Simulation summary

1. MgGe2I6 [C2/m]: r2SCAN+rVV10 volume of the unit cell 635.6 Å³, number of atoms in the cell 18, volume per atom 35.31 Å³